Calculated properties

* FeV2O5 (space group Cmcm): r2SCAN+U shifted to the HSE06 gap direct absorption onset at α = 10 μm⁻¹ 1.57 eV, ideal solar cell efficiency η (thickness L = 0.5 μm, direct absorption) 26.3 %
* Rb4Zn3F10 (space group I4/mmm): DFT (r2SCAN) V/N 15.0 Å³ per atom
* palladium indium germanide (PdInGe) (space group F-43m): DFT (r2SCAN) K_0 99 GPa
* C₂H₁₀Cl₂N₂ (space group P2₁/c): r2SCAN+rVV10 mean atoms-in-molecules (AIM) charge on C 0.28 e, mean atoms-in-molecules (AIM) charge on H 0.33 e, mean atoms-in-molecules (AIM) charge on N -1.16 e, mean atoms-in-molecules (AIM) charge on Cl -0.76 e
* shandite Rh₃Sn₂S₂: DFT (r2SCAN) density of states at the Fermi level 0.53 per eV per atom
* Ba-Ta-Ag compound BaTaAg (space group P-3m1): DFT (r2SCAN) (remark: the magnetic order is undecided) largest atomic magnetic moment 0.28 μB, magnetization 0.01 T, abs((N_↑ − N_↓)/(N_↑ + N_↓)) at E_F 1 %, energy gain of the FM state over the most stable alternative spin configuration 1 meV per magnetic atom
* LuOI (space group P4/nmm): r2SCAN+rVV10 1D u_rms(Lu) at 0 K 0.031 Å, 1D u_rms(O) at 0 K 0.052 Å, 1D u_rms(I) at 0 K 0.043 Å
* cesium thallium silver chloride (CsTlAgCl₃) (space group P2₁/m): r2SCAN+rVV10 mean atoms-in-molecules (AIM) charge on Cs 0.86 e, mean atoms-in-molecules (AIM) charge on Tl 0.71 e, mean atoms-in-molecules (AIM) charge on Ag 0.54 e, mean atoms-in-molecules (AIM) charge on Cl -0.71 e